Computed values

LuCuO3 (No. 62) / HSE06 / Heyd–Scuseria–Ernzerhof (HSE06) bulk modulus B: 140 GPa / shear modulus (HSE06): 71 GPa / Young's modulus calculated with HSE06: 183 GPa
CdTe (No. 61) / HSE06 / Heyd–Scuseria–Ernzerhof (HSE06) bulk modulus B: 36 GPa / shear modulus (HSE06): 13 GPa / Young's modulus calculated with HSE06: 34 GPa / mean sound speed: 1.71 km/s / G_min: 11.2 GPa; vs expt.: CdTe (F-43m): bulk modulus = 42.1 GPa, shear modulus = 14.2 GPa, Young's modulus = 36.5 GPa